With r²SCAN, we obtain for Zr3Ti2TaO (#227) a volume of 17.4 Å³ per atom.